Calculated properties

The (110) surface of TiFeRhAl in F-43m (ending in TiFeRhAl over TiFeRhAl, from the bulk band edges) was studied in DFT (r2SCAN), where its surface ionisation energy equals 4.44 eV.
Within r2SCAN+rVV10, the (010) surface of Ag2GeTeS2 in Imm2 (ending in Ag over S, from the bulk band edges) is found to have a surface ionisation energy of 5.23 eV.
The (10-10) face of hexagonal tungsten silicide (terminated by a half layer of Si over Si, from the bulk band edges) was studied in DFT (r2SCAN), where its surface ionisation energy equals 4.21 eV.
The (001) face of TlBeBr3 in C2/m (10.8 Å film) was studied in GAM, where its surface ionisation energy equals 6.44 eV.